Formula, Symmetry, Functional, Result
VTiS4, "C2/m, #12", r2SCAN+SOC, V orbital moment for magnetization along the b axis -0.020 μ_B
PtFeMn6, "P4/mmm, #123", r2SCAN+SOC, orbital moment of Pt for c-axis magnetisation 0.021 μ_B
IrRh6Cr, "P4/mmm, #123", r2SCAN+SOC, m_orb(Cr) for M ∥ a 0.048 μ_B
PdCoSc2, "Fm-3m, #225", r2SCAN+SOC, orbital moment of Co for c-axis magnetisation 0.049 μ_B; orbital moment of Pd for c-axis magnetisation 0.011 μ_B; m_orb(Co) for M ∥ a 0.052 μ_B; m_orb(Pd) for M ∥ a 0.001 μ_B
CoBaO2Cl, "Cmcm, #63", r2SCAN+SOC, orbital moment of Co for c-axis magnetisation 0.093 μ_B; m_orb(Co) for M ∥ a 0.090 μ_B
Au2Pd3Mn3, "Cmmm, #65", r2SCAN+SOC, orbital moment of Au for c-axis magnetisation 0.010 μ_B; Au orbital moment for magnetization along the b axis 0.015 μ_B
FeMnGe, "P-62m, #189", r2SCAN+SOC, orbital moment of Fe for c-axis magnetisation 0.106 μ_B